Within r2SCAN+D3(BJ), InGaF6 (R-3) is found to have a cell volume V (hexagonal axes, 24 atoms) of 300.0 Å³.

Within PBE, tetragonal ZrTiO$_4$ (P$\bar{4}$m2) is found to have a cell volume V of 65.19 Å³ and a number of formula units Z of 1.